First-principles data

formula; space group; case; functional; (0/2+) transition level above the valence band [eV]; (0/2+) transition level below the conduction band [eV]
ordered K1.25Na0.75MoO4; P1; vacant O site, site 1a at 0.76 0.05 0.67; HSE06; 3.78; 2.10